Calculated properties

Within DFT-PBEsol, a Ga atom occupying an Au lattice site (Ga_Au) in cubic CaAu2In in Fm-3m, #225 (1-in-16 replacement) (remark: doubtful) is found to have a substitution energy E_sub of 0.6 eV.

A P atom occupying a C lattice site (P_C) (site 2 of 4) in trigonal ordered Si1.5Sn0.5C in P3m1, #156 (1-in-12 replacement) was studied in optPBE-vdW (remark: doubtful: it includes the strain energy of another functional's geometry), where its substitution energy E_sub equals -1.3 eV.

Within DFT-PBEsol, F substituting for O (site 2 of 2) in NaFeO2 in Pc (1 in 16) is found to have a substitution energy E_sub of -0.2 eV.

An As atom occupying a Sb lattice site (As_Sb) in rhombohedral ordered In0.5Al0.5P0.75Sb0.25 in R3m, #160 (1-in-4 replacement) was studied in PET-MAD-S 1.6 (machine-learned potential), where its substitution energy E_sub equals -0.7 eV.